crystal  space group  case  functional  remark  result
fluorite-type SrCl2  -  -1.6% uniaxial strain along [110]  MACE-MPA-0+D3(BJ) (machine-learned potential)  -  lowest optical phonon at the zone centre (negative if imaginary) 131.3 cm⁻¹
TeAsBr  P3m1  -  BEEF-vdW  -  lowest optical phonon at the zone centre (negative if imaginary) 64.94 cm⁻¹
Tl2CdSnTe4  I-42m  electrons  HSE06 + SOC  -  Seebeck coefficient at 900 K (doping 1e+18 per cm³) -328 μV/K; Seebeck coefficient at 900 K (doping 1e+19 per cm³) -424 μV/K; Seebeck coefficient at 900 K (doping 1e+20 per cm³) -242 μV/K; Seebeck coefficient at 900 K (doping 1e+21 per cm³) -85 μV/K
beta-Si3N4  P63/m  vacancy of N next to interstitial H  r2SCAN meta-GGA  -  transition level above valence band (-2/-3) 4.96 eV
EuNbF6  R-3m  -  r2SCAN meta-GGA  -  nearest neighbours (Nb–F) 2.00 Å; nearest neighbours (Eu–F) 2.38 Å
CuGaZrTe3  P21/m  -  r2SCAN+rVV10  -  energy above hull 124 meV/atom; cohesive energy 3.99 eV/atom; density 6.34 g/cm³; formation energy with spin-orbit coupling -0.539 eV/atom
CaS2C2O6F6  R-3  +2.4% biaxial strain in the (0001) plane  GW (G0W0@HSE06)  -  calculated band gap 10.59 eV
γ-MnP4  -  arsenic dopant on a phosphorus site, site 4a at 0.2 0.25 0.44  r2SCAN with HSE06 band edges  -  transition level above valence band (0/-1) 1.32 eV; transition level below conduction band (0/-1) 0.40 eV
Ba2HgAsBi  Cmc21  -  AM05  doubtful: it includes the strain energy of another functional's geometry  formation energy -0.83 eV per atom
TiTeO4  Pna21  -  r2SCANh  -  electronic permittivity 5.78; lowest optical vibration at Γ -32 cm⁻¹; highest vibration at Γ, with the longitudinal shift 893 cm⁻¹
Cs3MnBr7  P4/mbm  -  r2SCAN+U+rVV10  -  energy above hull 67 meV/atom; density 4.26 g/cm³
RuPSe  P21/c  -  r2SCAN meta-GGA  -  highest polar longitudinal frequency 411 cm-1
Mg2SnSiP4  I-4  neutral vacant tin site, Sn-rich  r2SCAN meta-GGA  ends as P on Sn's site beside a vacancy of P  change of net moment 0.0 μB
La4Y3MgTe8  R-3m  -  r2SCAN+rVV10  -  field gradient Vzz (Y) -0.61 ×10²¹ V/m²; field gradient's asymmetry (Y) 0.75; field gradient Vzz (Mg) 0.03 ×10²¹ V/m²
In6WO12  R-3  -  r2SCAN meta-GGA  -  rms displacement along one axis at 0 K (In) 0.034 Å; rms displacement along one axis at 0 K (W) 0.027 Å; rms displacement along one axis at 0 K (O) 0.056 Å
C6H8O4  P1  at 4 GPa  evGW0@PBEsol  -  calculated smallest direct gap 6.610 eV
YbFeB4  Pbam  -  r2SCAN meta-GGA  -  electrons per atom (filled shells, B 2p) 2.5; band centre from the Fermi level (filled shells, B 2p) -4.56 eV
NbPtAl(011) surface  Cmcm  -  r2SCAN meta-GGA  -  surface energy 2.31 J/m²
Ga3AlN4  Cm  at 600 K  r2SCAN meta-GGA  -  cubic forces at classical thermal displacements percent of harmonic 19; four phonon percent of heat carrying phonons scattering 7; tunnelling percent of conductivity 0.00
V2In  I4/mmm  (100) surface, 4.7 Å film  DFT (PBEsol)  -  surface energy 2.10 J/m²
NbRh  P4/mmm  +1.2% shear strain between [100] and [001]  r2SCAN meta-GGA  -  lowest optical phonon at the zone centre (negative if imaginary) 152.5 cm⁻¹
Sr3La3ScSe8  R-3m  -  r2SCAN+rVV10  -  mean Bader charge (Sr) 1.46 e; mean Bader charge (La) 1.72 e; mean Bader charge (Sc) 1.79 e; mean Bader charge (Se) -1.41 e
Y6ZnSi2S14  P3  -  r2SCAN meta-GGA  -  electron Frohlich coupling 1.65; electron polaron binding 59 meV; electron polaron mass 1.0 m_e; mean longitudinal polar phonon 35 meV
Fm-3m Rh(110) grown on Pnma YF3(111)  -  -  r2SCAN+rVV10  -  shortest distance across 2.19 Å; interface dipole 0.507 eV
AgGaSeS  I212121  -  r2SCAN meta-GGA  -  largest Pockels coefficient 3.70 pm/V; largest n3r 67.7 pm/V; largest n3r over the permittivity along the field 6.82 pm/V
Hf3ZrCo4  R-3m  -  r2SCAN meta-GGA  -  interband ε2 (3 eV) 20; interband ε2 (5 eV) 13
YMnC2  Cmcm  partner: Al(111), face: (0 0 1)  r2SCAN meta-GGA  -  work of adhesion to Al(111) by r2SCAN 2.57 J/m²
ZnAl2GeN4  I-42m  -  r2SCAN meta-GGA  -  lattice thermal conductivity along a at 300 K by the Boltzmann equation in r2SCAN 81.85 W/(m K); lattice thermal conductivity along b at 300 K by the Boltzmann equation in r2SCAN 81.85 W/(m K); lattice thermal conductivity along c at 300 K by the Boltzmann equation in r2SCAN 73.64 W/(m K); free path beyond which half of the heat is carried at 300 K by the Boltzmann equation in r2SCAN 333.7 nm; mean lattice thermal conductivity with one isotope of each element at 300 K by the Boltzmann equation in r2SCAN 86.67 W/(m K); share of the heat-carrying phonons' scattering that is by four-phonon collisions at 300 K by the Boltzmann equation in r2SCAN 3.0 %
Na3CoCl6  P-1  -  r2SCAN+U  -  magnetic moment 0.00 μB per atom
P63/mmc V2GaC(0001) grown on Fm-3m LuS(100)  -  -  r2SCAN+rVV10  -  work of separation 2.49 J/m²; shortest distance across 2.44 Å; contact potential 2.43 eV
CaMnIn5  P4/mmm  -  r2SCAN meta-GGA  -  volume 24.4 Å³ per atom
V2MnAl  Immm  -  r2SCAN meta-GGA  -  reflectance (450 nm) 56 %; reflectance (550 nm) 56 %; reflectance (633 nm) 54 %; reflectance (650 nm) 54 %